SevenNet-0 (machine-learned potential) gives monoclinic Al1 W3 (P2/m, no. 10) a cell volume V (4 atoms) of 63.19 Å³.
PBE gives tetragonal Li2 Nb2 O7 Sr1 (I4/mmm, no. 139) a unit cell volume (24 atoms) of 289.9 Å³.
HSE06 gives orthorhombic Be1 S2 Zn1 (Pmc2$_1$, no. 26) a volume of the conventional unit cell (8 atoms) of 135.8 Å³.
r2SCAN predicts that RbNaCdTe2 (I-4m2) has a volume of the conventional unit cell (Z = 2) of 351.2 Å³ and a volume per atom of 35.12 Å³.
PET-OMat-S+D3(BJ) (machine-learned potential) predicts that In3GaAl4P6As2 (Pm) has a unit cell volume of 363.8 Å³ and a number of formula units Z of 1.
PBEsol predicts that cubic Mg1 O6 Sr1 Ti2 (Fm-3m, no. 225) has a unit cell volume (40 atoms) of 456.9 Å³.
r2SCAN predicts that orthorhombic Al2 Fe1 Pu1 (Cmcm, no. 63) has a cell volume V (Z = 4) of 277.8 Å³.
r2SCAN gives orthorhombic Co1 Ta1 Zn1 (Cmcm, no. 63) a volume of the conventional unit cell of 164.2 Å³, a number of atoms in the cell of 12 and a volume per atom of 13.68 Å³.
PBE predicts that cubic B6 Nd1 (Pm-3m, no. 221) has a volume of the conventional unit cell of 70.70 Å³ and a number of formula units Z of 1.
PBEsol predicts that tetragonal Ag2 Ba1 Ge1 Si1 (I4mm, no. 107) has a cell volume (Z = 2) of 215.6 Å³.
r2SCAN0 predicts that cubic Pt2 Tm1 (Fd-3m, no. 227) has a volume of the unit cell of 430.8 Å³ and a number of formula units Z of 8.
PBEsol predicts that monoclinic Se1 Ta4 Te5 (Pm, no. 6) has a unit cell volume of 228.2 Å³ and a number of formula units Z of 1.